Calculated properties

DFT (r2SCAN) gives LaAg2Si2 (No. 139) a product of resistivity and electron mean free path along the least favourable axis of 21.5 ×10⁻¹⁶ Ω m².
DFT (r2SCAN) predicts that CoRuP2 (P21/m) has a modulus of rigidity of 108 GPa, an elastic modulus of 276 GPa, a Poisson's ratio of 0.28, a volumetric mass density of 7.35 g/cm3, a bulk modulus (K) of 207 GPa and a universal anisotropy index A^U of 0.27.
r²SCAN+rVV10 predicts that KUSe4 (C2/m) has a volumetric mass density of 5.68 g/cm3, a signed distance to the hull of all other phases (positive above) of 63 meV/atom and an E_coh per atom of 4.12 eV/atom.
r²SCAN+rVV10 predicts that TlGa3Cl8 (No. 12) (remark: has imaginary modes) has a largest imaginary phonon frequency of -37 1/cm and an ω_max of 394 1/cm.
DFT-PBEsol gives In3AlAs3Sb (No. 25) a G_VRH of 27.00 GPa, a Young's modulus (Voigt–Reuss–Hill average) of 69.58 GPa, a ν (Hill average) of 0.288, an empirically estimated Vickers hardness of 4.077 GPa, a polycrystalline longitudinal sound velocity of 4.140 km/s and a transverse wave speed cT in a polycrystalline solid of 2.258 km/s.
r²SCAN+rVV10 gives C10H13NO2S (No. 2) a compression modulus of 10 GPa.
r²SCAN+rVV10 gives Sn3BiAs4 (Cmmm) a product of resistivity and electron mean free path along the least favourable axis of 13.2 ×10⁻¹⁶ Ω m².
hybrid DFT (HSE06) predicts that RbAsF6 (No. 148) has a calculated Eg of 8.2 eV.
EV93 gives a TiTaMo4(010) slab (No. 65) (film thickness 14.3 Å) a DOS within ~0.2 eV of EF of 1.199 states/eV per atom.
Boltzmann equation in PET-MAD, on a structure that the potential relaxed and DFT didn't gives BaNiO3 (No. 194) (temperature: 300) a relative weight of the Wigner coherence term in κ_lat at 300 K (BTE with an ML interatomic potential) of 0.76 %, a MLIP-BTE ratio of four-phonon to total scattering for heat-conducting modes at T = 300 K of 11.1 %, a phonon mean free path at 50% cumulative lattice thermal conductivity at 300 K (BTE, machine-learning potential) of 26.8 nm, a lattice thermal conductivity κa at 300 K (Boltzmann transport, ML potential) of 3.14 W/mK, a BTE-calculated LTC along the b axis at 300 K using a machine-learning force field (MLFF) of 3.14 W/mK and a lattice thermal conductivity κL in the c direction at 300 K from the phonon BTE with a machine learning interatomic potential of 45.36 W/mK.
DFT (r2SCAN) gives Na4SeO5 (No. 2) a hole mass 5° off the a-axis of 21 m0.
DFT (r2SCAN) predicts that FePdAu (Cmcm) has an imaginary part of the interband dielectric function at 0.5 eV of 57, an imaginary part of the interband dielectric function at 0.75 eV of 31, an imaginary part of the interband dielectric function at 1 eV of 23, an imaginary part of the interband dielectric function at 1.25 eV of 24, an imaginary part of the interband dielectric function at 1.5 eV of 21 and an imaginary part of the interband dielectric function at 2 eV of 17.